Calculated properties

cubic K2LiAlCl6 (Fm-3m) | r²SCAN | energy above hull: 36 meV/atom | cohesive energy: 3.51 eV/atom | density: 2.33 g/cm³
monoclinic LaIO5 (C2/c) | r²SCAN | energy above hull: 61 meV/atom | cohesive energy: 4.33 eV/atom | density: 5.36 g/cm³ | formation energy with spin-orbit coupling: -1.546 eV/atom
orthorhombic Na2HgGeO4 (Pmn21) | r²SCAN | energy above hull: 35 meV/atom | cohesive energy: 3.76 eV/atom | density: 5.40 g/cm³ | formation energy with spin-orbit coupling: -1.525 eV/atom
triclinic TaS2Br2 (P-1) | r²SCAN+rVV10 | energy above hull: 22 meV/atom | cohesive energy: 4.44 eV/atom | density: 5.52 g/cm³ | formation energy with spin-orbit coupling: -0.938 eV/atom
LiRhF6 (R-3) | r²SCAN | energy above hull: 0.0 meV/atom | cohesive energy: 3.55 eV/atom | density: 3.87 g/cm³
monoclinic Na2Mn2Cl7 (C2/m) | r²SCAN+U+rVV10 | energy above hull: 76 meV/atom | density: 2.27 g/cm³
monoclinic C18H14N2O (C2/c) | r²SCAN+rVV10 | energy above hull: 234 meV/atom | cohesive energy: 5.25 eV/atom | density: 1.38 g/cm³
rhombohedral BaCeO3 (R-3c) | r²SCAN | energy above hull: 0.0 meV/atom | cohesive energy: 6.33 eV/atom | density: 6.30 g/cm³; vs experimental value: BaCeO3 (tetragonal perovskite): density 6.363 g/cm³ (theoretical density)
tetragonal Cd2CoF6 (P42/mnm) | r²SCAN+U | energy above hull: 38 meV/atom | density: 5.25 g/cm³
monoclinic ordered Ga0.5Al0.5S (C2/c) | r²SCAN+rVV10 | energy above hull: 167 meV/atom | cohesive energy: 4.05 eV/atom | density: 2.86 g/cm³
triclinic C12H21NO (P-1) | r²SCAN+rVV10 | energy above hull: 98 meV/atom | cohesive energy: 4.45 eV/atom | density: 1.17 g/cm³
triclinic Ag3Br5 (P-1) | r²SCAN+rVV10 | energy above hull: 63 meV/atom | cohesive energy: 2.40 eV/atom | density: 5.62 g/cm³